## MgTi₂Au₃ [P4/mmm, #123]
LDA results
net magnetic moment: 0.00 μB per formula unit

## Ba₂LuO₃(O₂) [P2₁/c, #14]
HSE06 results
total spin moment: 0.00 μB per formula unit

## FeNBr₂ [C2, #5]
r²SCAN+U+rVV10 results
magnetic moment per formula unit: 0.00 μB

## NaCa₆O₆(O₂) [P4/nmm, #129]
r²SCAN+U results
remark: the magnetic order is undecided
magnetic moment per formula unit: 1.00 μB

## Ce₂SeS [P4/mmm, #123]
r²SCAN+rVV10 results
remark: the magnetic order is undecided
magnetic moment: 0.00 μB/formula unit

## CrCo₅ [P4/mmm, #123]
optB88-vdW results
remark: another spin order may be lower
net moment per formula unit: 5.62 μB

## Ti5Sb3 [Pnma]
r2SCAN results
remark: the magnetic order is undecided
magnetic moment: 0.00 μB/formula unit

## TlAgF3 [I4/mcm]
r2SCAN results
net magnetic moment: 0.00 μB/formula unit